First-principles data

When AgAsTeO$_6$ (P$\bar{3}$1c) is calculated with r²SCAN, the E_above_hull is 0.0 meV per atom, the cohesive energy is 3.77 eV per atom, the mass per unit volume is 5.82 g/cm3 and the ΔE$_f$ with SOC is -0.980 eV per atom.

When the indium aluminum selenide InAlSe$_2$ (C2/c) is calculated with r²SCAN+rVV10, the E_above_hull is 43 meV per atom, the cohesive energy is 3.74 eV per atom and the mass per unit volume is 4.76 g/cm3.

We ran r²SCAN on Rb2PbW3O12 (R-3m) and found that its E_above_hull is 36 meV per atom, its cohesive energy is 5.58 eV per atom, its mass per unit volume is 6.56 g/cm3 and its ΔE$_f$ with SOC is -2.098 eV per atom.

We ran r²SCAN+rVV10 on the rubidium copper vanadium telluride Rb$_2$CuVTe$_4$ (Fddd) and found that its E_above_hull is 9 meV per atom, its cohesive energy is 3.32 eV per atom, its mass per unit volume is 4.80 g/cm3 and its ΔE$_f$ with SOC is -0.718 eV per atom.